Computed values

crystal & space group & functional & result \\
\hline
BaCaIn2Al2Te8 & P422 & DFT-PBEsol & volume of the unit cell 474.1 Å³; number of formula units Z 1; volume per atom 33.87 Å³ \\
BaCa2Zn2CdIn & R3m & DFT-PBEsol & unit cell volume (hexagonal axes) 602.6 Å³; number of atoms in the cell 21 \\
Fe3B2 & P4/mbm & DFT (r2SCAN) & volume of the conventional unit cell 88.40 Å³; number of formula units Z 2 \\
NiPtAl12 & P-1 & hybrid DFT (HSE06) & cell volume V (14 atoms) 214.7 Å³ \\
ordered Au2Te0.5Se2.5 & I4/m & DFT-PBEsol & conventional cell volume (20 atoms) 413.6 Å³; volume per atom 20.68 Å³ \\
ordered Sc0.5Al0.5N & P3m1 & rSCAN & cell volume V (4 atoms) 49.34 Å³; volume per atom 12.33 Å³ \\
MnFePd2 & Cmmm & DFT (r2SCAN) & conventional cell volume 228.3 Å³; number of formula units Z 4; volume per atom 14.27 Å³ \\
BaCaPb & Pnma & hybrid DFT (HSE06) & unit cell volume (12 atoms) 470.6 Å³; volume per atom 39.22 Å³ \\
BaCaMn2O6 & P31c & DFT (r2SCAN) & unit cell volume 239.8 Å³; number of formula units Z 2 \\
CsBaBiF6 & Cmcm & DFT (r2SCAN) & conventional cell volume 690.1 Å³; number of formula units Z 4 \\
ZnIn2SiN4 & I-42m & DFT (r2SCAN) & unit cell volume (Z = 2) 203.8 Å³ \\
ZrSi7C8 & P3m1 & DFT-PBE & unit cell volume 179.2 Å³; number of formula units Z 1 \\
RuZn2Al & Immm & DFT (r2SCAN) & cell volume V (Z = 2) 108.0 Å³ \\
ordered In0.5Ga0.25Al0.25N & P-42m & DFT-PBE & unit cell volume 107.6 Å³; number of atoms in the cell 8 \\
BiTi2O6 & P-31m & r2SCAN+rVV10 & cell volume (18 atoms) 211.7 Å³; volume per atom 11.76 Å³ \\
TiTa2Sn & P4/mmm & DFT (r2SCAN) & cell volume V (Z = 1) 73.08 Å³ \\
ordered Mg0.4Cd0.6S0.6Se0.4 & R3m & MACE-MPA-0 (machine-learned potential) & unit cell volume (hexagonal axes, 30 atoms) 795.9 Å³ \\
Ge4Si3C & Pm & hybrid DFT (HSE06) & unit-cell volume 149.1 Å³; number of atoms in the cell 8 \\
MgAs2O6 & P-31m & DFT (r2SCAN) & unit-cell volume 89.64 Å³; number of formula units Z 1 \\
Rb2HgU3S8 & Cm & r2SCAN+rVV10 & cell volume 877.5 Å³; number of atoms in the cell 28 \\
Na2HI & P4/mmm & DFT (LDA) & cell volume 102.3 Å³; number of formula units Z 1 \\
TiMoReS6 & P3m1 & r2SCAN+rVV10 & volume of the conventional unit cell (Z = 1) 163.5 Å³; volume per atom 18.17 Å³ \\
Ge3C & P6_3mc & DFT-PBEsol & unit-cell volume (8 atoms) 136.0 Å³ \\
Ga3BNSb3 & Amm2 & DFT (r2SCAN) & cell volume 338.9 Å³; number of formula units Z 2 \\
As2Te3 & Ia-3 & r2SCAN+D4 & conventional cell volume (Z = 8) 1245 Å³ \\
Sc2Ni2Pd7Zn7 & Cmmm & DFT (r2SCAN) & volume of the unit cell (Z = 2) 510.8 Å³ \\
orthorhombic CaVO3 & Pnma & OFR2 & unit cell volume (20 atoms) 210.0 Å³ \\
ReNi2Os & Pmmn & DFT (r2SCAN) & unit cell volume 99.04 Å³; number of formula units Z 2 \\
Cu2AlBS4 & Aem2 & vdW-DF-cx & unit cell volume 516.7 Å³; number of formula units Z 4 \\
Cs2Lu6In9 & Cmmm & DFT-PBE & cell volume (Z = 2) 1106 Å³; volume per atom 32.53 Å³ \\
GePb6C & Pm & DFT-PBEsol & unit cell volume (8 atoms) 220.6 Å³ \\
WCrGe2Si2 & Amm2 & MACE-MPA-0 (machine-learned potential) & unit cell volume 166.3 Å³; number of atoms in the cell 12 \\